- orthorhombic RhTi (Cmcm, no. 63): DFT (r2SCAN) resistivity times mean free path along worst axis 77.6 ×10⁻¹⁶ Ω m²
- trigonal InCaTlCl$_6$ (P$\bar{3}$1c, no. 163): r²SCAN+rVV10 mean electron mass 1.30 electron masses
- hexagonal praseodymium(III) hydroxide: DFT (r2SCAN) (remark: 4f levels left out) theoretical least direct gap 4.27 eV
- monoclinic CuGe$_2$P$_3$ (Cc, no. 9), hole carriers: r²SCAN + spin-orbit coupling (remark: The undoped crystal's own electrons and holes change the coefficient by 10 μV/K or more up to 10¹⁸ per cm³ at 300 K, up to 10¹⁹ at 600 K and up to 10²⁰ at 900 K, and the second set's often at heavier doping and lower temperature too. Those values, of which some even have their sign reversed, hang on the gap, and on giving electrons and holes the same relaxation time. r2SCAN usually makes a gap too narrow. HSE06 gives these bands a gap of 0.64 eV) Seebeck coefficient at 300 K (doping 1e+18 per cm³) 371 μV/K, Seebeck coefficient at 300 K (doping 1e+19 per cm³) 228 μV/K, Seebeck coefficient at 300 K (doping 1e+20 per cm³) 98 μV/K, Seebeck coefficient at 300 K (doping 1e+21 per cm³) 32 μV/K
- tetragonal Ge$_3$Si (P$\bar{4}$m2, no. 115), at 8 GPa: DFT (PBEsol) volume 20.3 Å³ per atom
- tetragonal Bi$_2$PtRuZr$_2$ (I$\bar{4}$2d, no. 122): DFT (r2SCAN) (remark: signs depend on the cell's orientation) piezoelectric strain coefficient (d14) 10.8 pC/N, piezoelectric strain coefficient (d36) 15.6 pC/N
- Mn3Cr5 (Im-3m): DFT (PBEsol) density 8.128 g/cm³, mean distance to the nearest neighbour 2.415 Å, lattice constant a 5.578 Å, mean distance from the Mn site to its 8 nearest neighbours 2.415 Å
- orthorhombic Ga$_2$RuLa$_5$ (Pbam, no. 55), Ru-99 Moessbauer spectrometry: DFT (r2SCAN) isomer shift against Ru metal (Ru) 0.30 mm/s, quadrupole coupling (Ru) 0.95 mm/s, field gradient Vzz (Ru) 12.2 ×10²¹ V/m², field gradient's asymmetry (Ru) 0.93
- monoclinic AgNCO (P2$_1$/m, no. 11): GAM hole mass (harmonic mean over directions) 1.640 m_e
- orthorhombic La$_3$SiO$_2$N$_3$ (Fmm2, no. 42): DFT (r2SCAN) elastic constant (C44) 87.2 GPa, elastic constant (C55) 62.5 GPa, elastic constant (C66) 88.0 GPa
- hexagonal Ga$_5$RhZr$_3$ (P$\bar{6}$2m, no. 189): DFT (r2SCAN) states at the Fermi level 0.33 per eV per atom
- rhombohedral FeBr$_3$ (ferric bromide) (R$\bar{3}$, no. 148), at 2 GPa: HISS theoretical band gap 2.90 eV